First-principles data

Q: What does DFT (r2SCAN) give for BaBiO(BO3) [Pnma]?
A: The energy above hull is 0.0 meV/atom, the cohesive energy is 5.52 eV/atom, the density is 6.46 g/cm³ and the formation energy with spin-orbit coupling is -2.347 eV/atom.

Task: estimate the hybrid DFT (HSE06) result for NaCeMnWO6 [R3m, No. 160].
Answer: sizes of the largest moments within atomic spheres (Mn) 4.08 μB and sizes of the largest moments within atomic spheres (Ce) 0.95 μB

Task: estimate the r2SCAN+rVV10 result for K3CeU3S8 [R-3m, No. 166].
Answer: electrons per atom (filled shells, K 3p) 6.0, band centre from the Fermi level (filled shells, K 3p) -14.93 eV, electrons per atom (filled shells, Ce 5d) 1.8, electrons per atom (filled shells, Ce 4f) 1.2, band centre from the Fermi level (filled shells, Ce 4f) -0.66 eV and electrons per atom (filled shells, U 6d) 2.1

Task: estimate the hybrid DFT (HSE06) result for the (001) facet of AgInAl4Te8 [C2, No. 5] (top layer Te, then AgAl, from the bulk band edges).
Answer: surface ionization energy 6.20 eV

Q: What does DFT (r2SCAN) give for the NiSi2/Si(110) contact, with interfacial Zn?
A: The interface energy is 0.76 J/m².

Q: What does r2SCAN+U give for BaVAs2O8 [P21/c, No. 14]?
A: The electron density of states mass is 18 m_e, the effective density of conduction states at 300 K is 1.9e+21 per cm³, the distance to the next conduction band of its spin is 0.00 eV, the hole density of states mass is 23 m_e, the effective density of valence states at 300 K is 2.8e+21 per cm³ and the distance to the next valence band of its spin is 0.00 eV.

Q: What does r2SCAN with HSE06 band edges give for Tb on Hf's site in Hf3GeO8 [I-42m] (site 2a at 0 0 0) (remark: 4f levels left out)?
A: The transition level above valence band (0/-1) is 0.75 eV and the transition level below conduction band (0/-1) is 5.63 eV.

Task: estimate the DFT (r2SCAN) result for A-type Y2O3 (+1.8% shear strain between [0001] and [11-20]).
Answer: lowest optical phonon at the zone centre (negative if imaginary) 140.1 cm⁻¹, mean electronic relative permittivity 4.112 and long-wavelength refractive index (mean over directions) 2.028
When unstrained Y2O3 (Ia-3) is measured, the electronic permittivity is 3.7 (square of refractive index) and the refractive index is 1.92 (mean index).

Q: What does r2SCAN+rVV10 give for m-TaS3?
A: The daylight through a 10 nm film is 49 %, the width of hyperbolic range is 0.61 eV and the mean interband ε2 from 800 to 2500 nm is 2.7.

Q: What does hybrid DFT (HSE06) give for NbO-type WN?
A: The density of states within about 0.4 eV of the Fermi level is 0.201 states/eV per atom.

Task: estimate the PBE0 result for S on O's site next to interstitial F in monoclinic HfO2 [P21/c] (remark: S_O–F_i(+3) can rearrange into a lower defect; S_O–F_i can rearrange into a lower defect; the host may rearrange around S_O–F_i(+3); F_i can rearrange into a lower defect).
Answer: binding energy (positive if they attract) (S_O(+4) + F_i(-1) → S_O–F_i(+3)) 2.31 eV

Task: estimate the DFT (r2SCAN) result for Mg2CuGaTe4 [I-42m, No. 121].
Answer: elastic constant C33 63.60 GPa, elastic constant C44 23.24 GPa, Poisson's ratio (Hill average) 0.319, longitudinal speed of sound in a polycrystal 3.825 km/s, transverse speed of sound in a polycrystal 1.971 km/s and elastic Debye temperature 210.4 K

Task: estimate the DFT (r2SCAN) result for the (111) facet of Ni8N [Fm-3m, No. 225] (top layer N, then 4 Ni and, on the other side, top layer 4 Ni, then 4 Ni).
Answer: mean surface energy 1.92 J/m² and mean tensile surface stress averaged over directions 3.2 N/m

Q: What does hybrid DFT (HSE06) give for Y3Mn3S8 [R-3m, No. 166]?
A: The computed gap of one spin is 3.20 eV.

Task: estimate the DFT (r2SCAN) result for Cu(C4H4N2)(SCN) [P21, No. 4].
Answer: powder d 11.6 pm/V, largest d with pump and harmonic polarised alike 21.7 pm/V and Miller ratio 0.530 pm/V

Q: What does hybrid DFT (HSE06) give for Li3Y2ScTe6 [C2/m]?
A: The computed least direct gap is 2.15 eV, the computed band gap with spin-orbit coupling is 1.16 eV and the computed least direct gap with spin-orbit coupling is 2.01 eV.

Q: What does DFT (r2SCAN) give for NiAs-type CoSe [P63/mmc]?
A: The energy of formation is -0.22 eV per atom.
As measured, it has a formation enthalpy of -14.6 kcal/mol (298 K).

Q: What does hybrid DFT (HSE06) give for Rb2Cr2SnSe6 [C2/m, No. 12]?
A: The computed least direct gap is 1.94 eV and the computed band gap with spin-orbit coupling is 1.61 eV.

Q: What does DFT (r2SCAN) give for La3IrGa3 [C2/m, No. 12]?
A: The electrons per atom (filled shells, Ga 4s) is 1.1, the band centre from the Fermi level (filled shells, Ga 4s) is -6.15 eV, the electrons per atom (filled shells, Ga 4p) is 2.1 and the band centre from the Fermi level (filled shells, Ga 4p) is -1.93 eV.

Q: What does DFT (r2SCAN) give for Mg5ZrZn6 [Cmmm, No. 65]?
A: The absorption of a small sphere in water (400 to 700 nm) is 12 μm²/μm³ and the absorption of a small sphere in water (700 to 1350 nm) is 3.5 μm²/μm³.

Task: estimate the SCAN result for VPtS4 [P-3m1] (remark: doubtful: it includes the strain energy of another functional's geometry).
Answer: energy of formation -0.74 eV per atom

Q: What does DFT (r2SCAN) give for NaGdGe28Se6S24 [P-1]?
A: The density is 4.02 g/cm³, the energy above competing phases is 116 meV/atom and the cohesive energy is 3.62 eV/atom.

Q: What does DFT (r2SCAN) give for Ta2AuZn [Cmm2]?
A: The permittivity at 633 nm (ε1) is -4.8 and the permittivity at 633 nm (ε2) is 21.

Task: estimate the DFT (r2SCAN) result for Sc3Al2B2 [Cmmm, No. 65].
Answer: states at the Fermi level 0.30 per eV per atom